Simulation summary

HSE06 hybrid DFT run on wurtzite BeO (No. 186), beryllium divacancy (V_Be–V_Be) (remark: v_Be–v_Be(+2) can rearrange into a lower defect; v_Be–v_Be can rearrange into a lower defect; shallow levels aren't counted) finished: maximum stable charge = 2 e
HSE06 hybrid DFT run on baddeleyite-type HfO2, hydrogen interstitial (H_i) (remark: shallow levels aren't counted) finished: maximum stable charge = 1 e, most negative stable charge state = -1 e
HSE06 hybrid DFT run on baddeleyite (ZrO2), tantalum-for-zirconium substitution next to a silicon-for-zirconium substitution (Ta_Zr–Si_Zr) (remark: shallow levels aren't counted) finished: maximum stable charge = 2 e
HSE06 hybrid DFT run on zincblende GaAs, hydrogen interstitial next to a selenium-for-arsenic substitution (H_i–Se_As) (remark: shallow levels aren't counted) finished: maximum stable charge = 2 e, most negative stable charge state = 0 e
HSE06 hybrid DFT run on bixbyite In2O3, hydrogen interstitial next to an oxygen vacancy (H_i–V_O) (remark: shallow levels aren't counted) finished: maximum stable charge = 3 e
HSE06 hybrid DFT run on w-AlN, gallium-for-aluminum substitution next to a calcium-for-aluminum substitution (Ga_Al–Ca_Al) (remark: shallow levels aren't counted) finished: maximum stable charge = 1 e, most negative stable charge state = -1 e